Simulation summary

We ran DFT (PBEsol) on CsCl-type CsBr and found that its unit cell volume (Z = 1) is 76.62 Å³.

When ordered SnS1.5Se0.5 (Pm) is calculated with rev-vdW-DF2, the unit cell volume is 145.1 Å³ and the number of atoms in the cell is 6.

When Cu4NiSn (C2) is calculated with DFT (PBEsol), the unit cell volume is 152.2 Å³ and the number of formula units Z is 2.

We ran r2SCAN meta-GGA on GaPO4 (P21) and found that its volume of the unit cell is 162.5 Å³, its number of atoms in the cell is 12 and its volume per atom is 13.54 Å³.